First-principles data

| Formula | Symmetry | Case | Functional | Remark | Result |
|---|---|---|---|---|---|
| CrC₂ | P6/mmm, #191 | - | PBEsol+DMFT | not the ground state | calculated band gap 0.0 eV |
| La₂PbS₄ | I4̄2d, #122 | - | DFT (r2SCAN) | - | electron density of states mass 1.1 m_e; effective density of conduction states at 300 K 2.8e+19 per cm³; distance to the next conduction band 0.37 eV; hole mass 1.5 m_e; hole density of states mass 4.8 m_e; effective density of valence states at 300 K 2.6e+20 per cm³ |
| ScCoB2 | Pnma | - | DFT (r2SCAN) | - | shear modulus 138 GPa; Young's modulus 337 GPa |
| CaPdAs2 | Cmcm | - | DFT (r2SCAN) | - | reflectance (450 nm) 47 %; reflectance (550 nm) 42 %; reflectance (633 nm) 40 %; reflectance (650 nm) 39 % |
| Ga₃Ir₂Ti₃ | P6̄2m, #189 | - | DFT (r2SCAN) | - | shear modulus 76.4 GPa; Young's modulus 198 GPa; Poisson ratio 0.30; density 9.73 g/cm³; hydrostatic bulk modulus 163 GPa; universal anisotropy index 0.42 |
| erbium antimonide contact to InGaAs₂(110) | - | - | r2SCAN with HSE06 band edges | this method failed a lab check: a barrier's change between two contacts on one III–V crystal; this method failed a lab check: a barrier's change between two nitrides or other such compounds on Si or Ge; 4f levels left out | electron barrier -0.09 eV; hole barrier 0.61 eV |
| GaPtNb₂ | P2₁/m, #11 | - | DFT (r2SCAN) | - | bulk modulus 197 GPa |
| WDyB₄ | Pbam, #55 | - | DFT (r2SCAN) | - | mean on site force constant (Dy) 207 N/m; mean on site force constant (W) 428 N/m; mean on site force constant (B) 255 N/m |
| IrNiBa₂ | R3m, #160 | 193Ir Mössbauer spectrum | r2SCAN+rVV10 | - | isomer shift against Ir metal (Ir) 2.27 mm/s |
| Ni₄Mg₃As₄ | Immm, #71 | - | DFT (r2SCAN) | - | states at the Fermi level 0.43 per eV per atom |
| TaScSr₂S₆ | P2₁/c, #14 | CB electrons | r2SCAN + spin-orbit coupling | The undoped crystal's own electrons and holes change the coefficient by 10 μV/K or more up to 10¹⁸ per cm³ at 900 K, and the second set's often at heavier doping and lower temperature too. Those values hang on the gap, and on giving electrons and holes the same relaxation time. r2SCAN usually makes a gap too narrow. HSE06 gives these bands a gap of 1.62 eV | Seebeck coefficient at 300 K (doping 1e+18 per cm³) -549 μV/K; Seebeck coefficient at 300 K (doping 1e+19 per cm³) -358 μV/K; Seebeck coefficient at 300 K (doping 1e+20 per cm³) -188 μV/K; Seebeck coefficient at 300 K (doping 1e+21 per cm³) -50 μV/K |
| ThP₄O₁₂ | P1̄, #2 | - | r2SCAN + spin-orbit coupling | - | valence spin splitting 0.00 meV; valence spin splitting coefficient α 0.00 eV Å; conduction spin splitting 0.00 meV; conduction spin splitting coefficient α 0.00 eV Å |
| copper(001)/diplatinum silicide (100) | - | - | r2SCAN+rVV10 | - | work of separation 3.15 J/m²; work of adhesion (at most twice the metal's surface energy) 3.15 J/m²; contact angle 56 degrees; spacing 2.05 Å |
| TaTiSi | Fddd, #70 | (012) surface plane | DFT (r2SCAN) | - | surface energy 2.5 J/m2 |
| SnCs₂As₂O₆ | P3̄m1, #164 | at 300 kelvin | DFT (r2SCAN) | - | lattice thermal conductivity within one 100 nm grain (a) 2.6 W/(m K); lattice thermal conductivity within one 100 nm grain (b) 2.6 W/(m K); lattice thermal conductivity within one 100 nm grain (c) 0.51 W/(m K) |
| CrFeSr₂O₆ | P1, #1 | - | r2SCAN+U | - | shear modulus 70.2 GPa; Young's modulus 181 GPa; Poisson ratio 0.29; density 5.46 g/cm³; hydrostatic bulk modulus 136 GPa; universal anisotropy index 1.1 |